CrCoIrAl [F-43m, no. 216] / r²SCAN / colour parameter L* 77 / a* (CIELAB colour) -1 / CIELAB yellow-blue coordinate b* -6 / colour coordinate C* (CIELAB) 6
ordered Ge0.8Si0.2C [R3m, no. 160] / LDA / electronic density of states near the Fermi level (within about 0.2 eV) 0.161 states/eV per atom
Fe3Co4Ge [P4/mmm, no. 123] / TM (remark: doubtful: it includes the strain energy of another functional's geometry) / heat of formation -0.20 eV per atom
C10H10BCl3CuF4N2S2 [P-1, no. 2] / HSE / largest unsigned sphere-projected magnetic moment among copper sites 0.65 μ_B
Ge(BF4)2 [C2, no. 5] / r2SCAN+rVV10 and r2SCAN / maximum longitudinal piezoelectric stress coefficient 0.68 C/m2 / effective d_33 along the optimum direction 25.8 pC/N / maximum shear piezoelectric coefficient d 62.5 pC/N / unsigned hydrostatic piezo coefficient d_h 9.8 pC/N / longitudinal piezoelectric g constant maximised over direction 202 mV m/N / max. thickness-mode k² 9.6 %
CaLa2Ag [Immm] / r²SCAN / magnitude of C_Q(La) 92.5 MHz / highest La NQR frequency 19.7 MHz / electric field gradient V_zz at Ag -5.05 ×10²¹ V/m² / silver electric field gradient (EFG) asymmetry parameter 0.04
CuInW2O8 [C2/c, no. 15] / r2SCAN shifted to the HSE06 gap / refractive index n along [010] at λ = 589 nm 2.57 / refractive index (589 nm, nearly ⊥ bc plane) 3.00 / RI at 589 nm (9° from the c axis) 3.29
LiFeN [Pnma, no. 62] / r²SCAN / largest sphere-integrated spin magnetic moment 2.73 μ_B / energy by which the best altermagnetic configuration is favored over the best non-altermagnetic one -223 meV per magnetic atom
LiTlO [R-3m, no. 166] / r2SCAN+rVV10 / hole effective mass m_h* in the (001) plane 1.4 m_e / m_h* along c 0.88 m_e
Si2CN4 [Aea2, no. 41], -1.2% axial strain in the [100] direction / PET-MAD-S 1.6 (machine-learned potential) / lowest Γ-point phonon frequency excluding acoustic modes (imaginary reported as negative) 105.8 cm⁻¹
RbCaBiI6 [P312, no. 149] / r2SCAN+rVV10 / electron density-of-states effective mass 1.8 m_e / effective density of states for electrons at T = 300 K 5.9e+19 cm^-3 / energy of the next conduction band above the lowest one 0.23 eV / m_h 7.0 m_e / hole density-of-states effective mass 11 m_e / valence band effective density of states N_v at 300 K 8.6e+20 cm^-3
Ca2ZrS4 [Pbam] / r²SCAN / energy separation between the two highest valence bands 0.17 eV
BaAg2SnSeS3 [P1, no. 1], Sn monovacancy (V_Sn), at the allowed chemical potentials that minimize its formation energy / r2SCAN+rVV10 with HSE06 band edges (remark: further charges may be stable) / formation energy at the VBM for charge state -1 2.03 eV / formation energy at the VBM for charge state -2 2.16 eV / formation energy at the VBM for charge state -4 5.07 eV
TaMnCu6 [P4/mmm, no. 123], lattice parameters set to TaMnNi6 values / HSE / electronic density of states near the Fermi level (within about 0.2 eV) 0.345 states/eV per atom / near-E_F spin polarization -5.61 % / maximum atom-resolved spin moment 4.207 μ_B
ScHfCS [P-3m1] / r²SCAN / volume-specific absorption cross-section σ_abs/V of a small sphere in H₂O (400–700 nm) 15 μm²/μm³ / volume-specific absorption cross-section σ_abs/V of a small sphere in H₂O (700–1350 nm) 9.6 μm²/μm³
Zr–Si–Ta–O glass (26.2 at.% Zr, 3.3 at.% Si, 3.3 at.% Ta and 67.2 at.% O) / r2SCAN+rVV10 (remark: a learned potential made the glass) / mass per unit volume 5.545 g/cm3 / Young's modulus 127.362 GPa / mean cation coordination number 6.237 / mean bond length ⟨d⟩ 2.085 Å / energy of formation -3.511 eV per atom
MgMnRhPt [F-43m, no. 216] / PBEsol+DMFT / largest screened d-shell local moment in the paramagnetic phase 3.957 μ_B / largest instantaneous d-electron local moment 4.057 μ_B
C12H10MgO5S [C2/c, no. 15], H monovacancy (V_H), 8f (0.19, 0.31, 0.2) / HSE / charge-state transition level (0/-) referenced to the VBM 2.95 eV / charge-state transition level (0/-) under the CBM 1.23 eV
RbHgInF6 [P312, no. 149], lattice parameters set to RbHgScF6 values / HSE / theoretical band gap E_g 4.99 eV
perovskite potassium trifluoronickelate [Pm-3m, no. 221], biaxially strained by -0.75% in the (001) plane / r²SCAN / maximum atom-resolved spin moment 1.699 μ_B / strain energy 1.174 meV/atom / avg. in-plane stress (+ = tension) -1.551 GPa; vs measured: unstrained KNiF3 (perovskite, Pm-3m): ordered moment = 1.9 μB (for Ni, neutron diffraction)
MoFeSb [F-43m] / r²SCAN / heat of formation 0.23 eV per atom
C30H46 [P-1, no. 2] / r2SCAN+rVV10 / C45 0.2 GPa / C46 -2.0 GPa / C56 -0.9 GPa
film of copper vanadium selenide (100) on beryllium selenide (100) / r2SCAN+rVV10 / shortest nearest-neighbor distance across the interface 2.27 Å
In4GaSn [C2/m, no. 12] / r²SCAN / volume 26.5 Å^3/atom